Ca2YGa6 (P6/mmm) was studied in DFT (PBEsol) (remark: without LO-TO splitting), where its highest phonon wavenumber at q = 0 (without LO–TO splitting) equals 243 1/cm.
Within DFT (r2SCAN), SnZrY (P4/nmm) (in the YZrBi lattice) (remark: without LO-TO splitting) is found to have a highest phonon wavenumber at q = 0 (without LO–TO splitting) of 216 1/cm.
V2MgI6 (C2/m) was studied in r2SCAN+D3(BJ) (remark: without LO-TO splitting), where its highest phonon wavenumber at q = 0 (without LO–TO splitting) equals 244 1/cm.
Within rVV10, PbH3BrClF (Pnma) (at 1 GPa) (remark: without LO-TO splitting) is found to have a highest phonon wavenumber at q = 0 (without LO–TO splitting) of 1840 1/cm.
La3Si2O7Cl3 (P21) was studied in DFT (r2SCAN) (remark: without LO-TO splitting), where its highest phonon wavenumber at q = 0 (without LO–TO splitting) equals 1067 1/cm.
Ga2Ca3Si3O12 garnet was studied in DFT (r2SCAN) (remark: without LO-TO splitting), where its highest phonon wavenumber at q = 0 (without LO–TO splitting) equals 998 1/cm.
Rb2LiLaB2O6 (P21/c) was studied in DFT (r2SCAN) (remark: without LO-TO splitting), where its highest phonon wavenumber at q = 0 (without LO–TO splitting) equals 1367 1/cm.
Within PET-OMat-S (machine-learned potential), Ti2InC (P63/mmc) (-0.75% uniaxial strain along [0001]) (remark: without LO-TO splitting) is found to have a highest phonon wavenumber at q = 0 (without LO–TO splitting) of 633 1/cm.
LaSi2Al2 (I4/mmm) was studied in PET-MAD-S 1.6 (machine-learned potential) (remark: without LO-TO splitting), where its highest phonon wavenumber at q = 0 (without LO–TO splitting) equals 343 1/cm.
Within DFT (PBEsol), Al2RuTi (F-43m) (8 GPa) (remark: without LO-TO splitting) is found to have a highest phonon wavenumber at q = 0 (without LO–TO splitting) of 405 1/cm.
Within DFT (PBEsol), PbMoSe4 (I41/a) (remark: without LO-TO splitting) is found to have a highest phonon wavenumber at q = 0 (without LO–TO splitting) of 327 1/cm.
Cd2STe (Pmn21) (at 2 GPa) was studied in DFT (r2SCAN) (remark: without LO-TO splitting), where its highest phonon wavenumber at q = 0 (without LO–TO splitting) equals 282 1/cm.
Within MACE-MPA-0 (machine-learned potential), ZnHg2Mg2S5 (R3m) ((11-20) biaxial strain, ε = -1.5%) (remark: without LO-TO splitting) is found to have a highest phonon wavenumber at q = 0 (without LO–TO splitting) of 362 1/cm.
CaSr3Se8 (P2) (ε_[001] = +1.6%, uniaxial) was studied in hybrid DFT (HSE06) (remark: without LO-TO splitting), where its highest phonon wavenumber at q = 0 (without LO–TO splitting) equals 263 1/cm.
Within hybrid DFT (HSE06), Cu2Sn3Al (Fmm2) (ε_[010] = -3.6%, uniaxial) (remark: doubtful: this method may have relaxed the cell to another structure than the given one; without LO-TO splitting) is found to have a highest phonon wavenumber at q = 0 (without LO–TO splitting) of 192 1/cm.
Dy3GaS6 (Cmc21) was studied in DFT (r2SCAN) (remark: without LO-TO splitting), where its highest phonon wavenumber at q = 0 (without LO–TO splitting) equals 374 1/cm.
Within DFT (PBEsol), Cs2RbP (Fm-3m) (remark: without LO-TO splitting) is found to have a highest phonon wavenumber at q = 0 (without LO–TO splitting) of 111 1/cm.